First-principles data

According to PET-OMat-S (machine-learned potential), Al₂CoRu in P4/mmm, no. 123 has a conventional cell volume of 50.62 Å³ and a number of formula units Z of 1. At the r²SCAN level, AlAsIn₆Sb₆ in Imm2, no. 44 shows a cell volume of 930.9 Å³, a number of atoms in the cell of 28 and a volume per atom of 33.24 Å³. According to GGA-PBE, KNaNbO₆Sb in F-43m, no. 216 has a unit cell volume of 508.7 Å³, a number of atoms in the cell of 40 and a volume per atom of 12.72 Å³. According to r²SCAN, Pb₂S₃SeSn₂ in Cm, no. 8 has a unit-cell volume of 428.2 Å³ and a number of formula units Z of 2. At the GGA-PBEsol level, Sr3PtAlIn2Sn2 in Amm2 shows a unit cell volume of 465.3 Å³ and a number of formula units Z of 2. At the r²SCAN level, Sc3CdN in Pm-3m shows a volume of the unit cell of 88.40 Å³ and a number of atoms in the cell of 5. According to GGA-PBE, CuGeLa in P6₃/mmc, no. 194 has a volume of the conventional unit cell (6 atoms) of 133.4 Å³. According to r²SCAN, B₂HfO₆Sr in R-3, no. 148 has a unit cell volume (hexagonal axes, 30 atoms) of 363.6 Å³. At the r²SCAN level, Be₄HgTe₅ in I-4m2, no. 119 shows a unit cell volume (20 atoms) of 499.5 Å³ and a volume per atom of 24.98 Å³. At the HSE level, AgPd₂Zn in Fm-3m, no. 225 shows a conventional cell volume of 244.6 Å³ and a number of atoms in the cell of 16. At the MACE-MPA-0 (machine-learned potential) level, ZrNbZn6 in Amm2 shows a volume of the conventional unit cell of 770.1 Å³, a number of atoms in the cell of 48 and a volume per atom of 16.04 Å³. At the r2SCAN+rVV10 level, BrInPb₂Se₂ in P3m1, no. 156 shows a volume of the unit cell of 185.0 Å³ and a number of formula units Z of 1. At the r²SCAN level, C₂GaNiV₄ in P-6m2, no. 187 shows a cell volume (8 atoms) of 90.06 Å³ and a volume per atom of 11.26 Å³. At the r²SCAN level, BiSc₃Se₂ in Immm, no. 71 shows a unit cell volume of 272.4 Å³ and a number of formula units Z of 2. At the GGA-PBEsol level, Hf₃N₄ in C2/m, no. 12 shows a volume of the conventional unit cell (14 atoms) of 182.2 Å³. At the r²SCAN level, B₆CeCr₂ in Immm, no. 71 shows a volume of the unit cell of 165.6 Å³ and a number of atoms in the cell of 18. According to PBEsol+D3(BJ), LiAu2ZnAl in P3m1 has a volume of the conventional unit cell (Z = 1) of 80.44 Å³. According to r²SCAN, Hf₂O₆PbSr in P4/mmm, no. 123 has a unit cell volume of 138.6 Å³ and a number of formula units Z of 1. At the BLYP level, CuAl2-type NiTa₂ shows a volume of the unit cell of 194.8 Å³ and a number of formula units Z of 4. According to r2SCAN+U, FeMg₃O₆ in R-3, no. 148 has a volume of the unit cell (hexagonal axes, 60 atoms) of 615.6 Å³. At the GGA-PBE level, Li₂NbO₆Ta in R-3, no. 148 shows a conventional cell volume (hexagonal axes) of 325.7 Å³, a number of formula units Z of 3 and a volume per atom of 10.86 Å³. According to DFT-LDA, BInN₂ in P-6m2, no. 187 has a cell volume of 56.91 Å³ and a number of atoms in the cell of 4. At the MACE-MPA-0 (machine-learned potential) level, AuCuPd₂Sn₄ in P-3m1, no. 164 shows a unit cell volume (8 atoms) of 169.0 Å³. At the GGA-PBEsol level, Sn4N2TeSe in P-6m2 shows a unit cell volume of 161.6 Å³ and a number of formula units Z of 1.